DFT results

Crystal, Symmetry, Theory, Remark, Result
Pb2K2Se3, "C2/c, no. 15", r²SCAN+rVV10, -, magnetic moment 0.00 μB/formula unit
ZrSc6Te9, "P-31m, no. 162", GGA-PBEsol, -, magnetic moment 0.00 μB/formula unit
NbCuAg2Se4, "P-42m, no. 111", vdW-DF-cx, -, total spin moment 0.00 μB per formula unit
Cu2PtCo3, "Amm2, no. 38", r²SCAN, another spin order may be lower, total magnetic moment 6.19 μB/formula unit
ZnNi2Th4Y2, "Immm, no. 71", r²SCAN+rVV10, the magnetic order is undecided, total magnetic moment 1.50 μB per formula unit
W2SnZrN6, "C2/c, no. 15", r²SCAN+rVV10, -, total magnetization per formula unit 0.00 Bohr magnetons
SnDy2S5, "Pbam, no. 55", r²SCANh, 4f moments left out, net magnetic moment 0.00 μB/formula unit
Hf2Mg2Li3O6N, "C2/m, no. 12", r²SCAN, -, total spin moment 0.00 μB/formula unit
Co3Rh2Pt2, C2/m, r²SCAN, -, total magnetic moment 8.34 μB per formula unit
Ti3PtSr4O12, "P4/mnc, no. 128", r²SCAN, -, total magnetic moment 0.00 μB per formula unit
BeFe2, "I4/mcm, no. 140", r²SCAN, -, total magnetic moment per formula unit 4.91 μB
SnFe5, "P-3m1, no. 164", optB88-vdW, -, net magnetic moment 11.26 μB per formula unit
Mn2LaSiN, "Cmcm, no. 63", HSE, not the ground state, total magnetization per formula unit 6.43 Bohr magnetons
Y6NiAl2, Immm, GGA-PBE, -, total magnetic moment 0.00 μB per formula unit
MnTiTe4, "P-3m1, no. 164", rev-vdW-DF2, -, total magnetic moment per formula unit 2.75 μB
VAl3O6, "R3, no. 146", GGA-PBE, -, magnetic moment 0.00 μB per formula unit
HfGeO4, I41/a, r²SCAN, -, total magnetic moment 0.00 μB per formula unit
ZnMg3S4, "Pmn2_1, no. 31", r²SCAN, -, magnetic moment 0.00 μB per formula unit
Cu6ZnFe2Si3S12, I-4, r²SCAN, -, total spin moment 0.00 μB/formula unit
Mn2B5, "C2/m, no. 12", GGA-PBEsol, -, magnetic moment per formula unit 0.00 μB
FeInRb2F6, "Fm-3m, no. 225", PBE+U, -, total spin moment per formula unit 0.00 μB
SrGeO3 (strontium germanate), "P2_1/c, no. 14", r²SCAN+rVV10, -, magnetic moment per formula unit 0.00 μB
AgNi3Fe, "Cmcm, no. 63", HSE, another spin order may be lower, total magnetic moment per formula unit 5.58 μB
NiCo, "P4/nmm, no. 129", HISS, -, net moment 2.67 μB/formula unit
Au6ZrHf, "Pmm2, no. 25", revTPSS, -, total magnetization per formula unit 0.00 Bohr magnetons
FeCuSeTe, "R3m, no. 160", WC, another spin order may be lower, net moment 2.75 μB/formula unit
MnAg3F7, "Cm, no. 8", LDA, other calculations of this phase find no net moment, magnetic moment 3.00 μB per formula unit
YTiTa2O8, P2, GGA-PBEsol, another spin order may be lower, total spin moment 1.00 μB per formula unit
TlKF4, "I4_1/amd, no. 141", r²SCAN, -, net moment per formula unit 0.00 μB
WBiLuO6, "P-1, no. 2", HSE, -, magnetic moment 0.00 μB/formula unit
PaAgRbTe3, "Cmcm, no. 63", r²SCAN+rVV10, -, net moment 0.00 μB/formula unit
VZr3S8, "P2/m, no. 10", LDA, another spin order may be lower, net magnetic moment 1.00 μB per formula unit